Formula  Symmetry  Theory  Result
B₄FeRe₃  Pm  PBEsol+DMFT  Sommerfeld coefficient γ 25.824 mJ/(mol K²)
Ru₅SiV₂  Pbam  DFT-r2SCAN  energy above hull (E_hull) 0.0 meV/atom; atomisation energy per atom 6.11 eV/atom; D(EF) 0.52 per eV per atom; bare electronic specific heat coefficient γ 9.84 mJ/(mol K²); ρ_calc 10.03 g/cm^3